Simulation summary

Compound; Symmetry; Case; Method; Result; experiment
Li2CaGeO4; I-42m; +1.5% biaxial strain in the (001) plane; PET-OMat-S (machine-learned potential); "strain energy 1.791 meV atom⁻¹; average of the two in-plane principal stresses (tension taken as positive) 1.875 GPa"; -
SiS2; #62; -; HSEsol; net magnetization 0.00 μB/atom; -
Ba; #225; -; r2SCAN; "mean density of states in a window of roughly ±0.4 eV centred on E_F 1.677 states/eV per atom; Drude ħω_p (rms average over x, y and z) 1.982 eV; orientationally averaged ρλ figure of merit 38.38 10⁻¹⁶ Ω m²; structural energy difference ΔE relative to the bcc phase 33.48 meV atom⁻¹"; -
α-rhombohedral B; -; -1.6% (10-10) biaxial strain; PBEsol+D3(BJ); hole effective mass (harmonic mean over directions) 0.275 m0; unstrained B (β-rhombohedral, R-3m): hole mass = 1.8 m_e
ZrTiCu2; #225; -; r2SCAN; formation enthalpy -0.10 eV/atom; -
MgS; #156; -; r2SCAN; formation enthalpy -1.60 eV/atom; MgS (Fm-3m): formation enthalpy = -346 kJ/mol (298.15 K)
Eu3SiO5; #140; -; PBE; "largest atomic magnetic moment 6.80 μB; saturation magnetic polarisation J_s 1.92 T; absolute value of the spin polarization at E_F 100 %; energy of the lowest non-ferromagnetic order relative to the ferromagnetic state 9 meV per magnetic atom"; Eu3SiO5 (P4/ncc): saturation moment per atom = 2.23 μB (0 K)
antifluorite Li2Se; -; pressurized to 2 GPa; vdW-DF-cx; calculated smallest direct gap 3.552 eV; -
TlY2Te6; #139; wavelength: 633, thickness: 10; r2SCAN, for the best-conducting or the mean polarisation; lowest plasmon energy ħω_p (highest-conductivity or averaged polarization) 15.61 eV; -
Cs2MnO2; I4/mmm; -; r2SCAN+rVV10; formation enthalpy -1.46 eV/atom; -
Ti5CuSb2; #140; -; r2SCAN+rVV10; "ω_p,max 3.15 eV; ω_p,max/ω_p,mid 1.6"; -
CaTiS3; #148; -; the learned potential PET-MAD, at its own relaxed structure and not DFT's; "MLIP-relaxed volume 21.87 Å³/atom; formation energy (MLIP relaxation, no DFT) -1.804 eV/atom; energy above the convex hull after relaxation with a machine-learned potential alone 64 meV atom⁻¹"; -